Calculated properties

## rock-salt LaSb (Fm-3m, no. 225), -1% (001) biaxial strain
PBE+D3 results
remark: doubtful
mean density of states in a window of roughly ±0.2 eV centred on EF: 0.155 states/eV per atom

## La3SbS3 (Cc, no. 9)
HSE06 results
calculated smallest direct gap: 1.26 eV

## calcium mercury fluoride Ca2HgF6 (R-3m, no. 166)
r2SCAN+rVV10 results
volume: 14.2 Å^3/atom

## iron aluminum silicide Fe3Al2Si3 (P-1, no. 2)
r2SCAN results
density ρ: 5.31 g cm⁻³
E_coh per atom: 4.69 eV/atom

## ZrGeO4 (Pmma, no. 51)
PBEsol results
electron effective mass m*: 0.41 m_0

## indium sulfide InS, 2D form, 2L, θ = 180°, S atop S
revPBE+D3(BJ) results
interlayer binding energy of the bilayer: 0.269 J m⁻²

## hafnium iron phosphide Hf2FeP2 (P6_3/mmc, no. 194)
r2SCAN results
density ρ: 10.12 g cm⁻³
energy relative to competing phases: 127 meV per atom
E_coh per atom: 5.85 eV/atom
density of states at the Fermi level: 0.49 per eV per atom

## K2ZnTiSe4 (P21)
r2SCAN+rVV10 results
density ρ: 3.60 g cm⁻³
E_coh per atom: 3.61 eV/atom

## ordered GeTe0.8S0.2 (R3m, no. 160)
r2SCAN+D4 results
total magnetic moment per atom: 0.00 Bohr magnetons per atom

## Nb3WO8 (C2/m), -0.75% biaxial strain in the (001) plane
PET-OMat-S (machine-learned potential) results
E_strained − E_unstrained: 0.917 meV per atom
average in-plane stress (σxx + σyy)/2 (tensile > 0): -1.592 GPa

## TiGa2 (I4/mmm), on the lattice of TiAl2
r2SCAN results
(ρλ)_ab: 12.34 10⁻¹⁶ Ω m²
c-axis resistivity–mean free path product: 16.27 10⁻¹⁶ Ω m²

## GaSb doped to 10^20.1 cm⁻³ with zinc, grown at 400 °C in 10^−1 bar of hydrogen with the anion chemical potential a fraction 0.8 of the way from the anion-poor to the anion-rich limit, and subsequently annealed at 400 °C
r2SCAN results
log₁₀(p/cm⁻³): 20.10
acceptor ionization energy EA: 0.0106 eV
log10 of the compensating charge density in cm⁻³: 12.53
log₁₀ of the solubility C_sol in cm⁻³: 20.63
chemical-potential supersaturation: -0.340 eV